DFT results

RhPd3As2 (Ibam) / r²SCAN / unscreened plasma energy of free electrons 3.78 eV / least unscreened plasma energy over polarisations 2.80 eV / lowest plasmon 15.75 eV / plasmonic quality −ε1/ε2 at 633 nm 0.01 / sunlight absorbed by an opaque piece 46 % / daylight through a 10 nm film 28 %